Simulation summary

Calculations on CdCl6Rb2Sr (Fm-3m) with r2SCAN yield a cell volume V (40 atoms) of 1275 Å³.